Q: What does GGA-PBEsol give for MnIr8 (space group I4/mmm, tetragonal)?
A: The mean spin polarisation of a current that phonons alone scatter is 19 %, the largest spin polarisation along any direction of a current that phonons alone scatter is 24 %, the size of the mean spin polarisation of a current that phonons alone scatter is 19 % and the phonon-limited resistivity at 300 K along the best direction is 11.48 μΩ cm.